First-principles data

| formula | space group | method | unit cell volume [Å³] | number of formula units Z | volume per atom [Å³] |
|---|---|---|---|---|---|
| CdZnSi2P4 | I-4 | r2SCAN+SOC | 321.0 | 2 | 20.06 |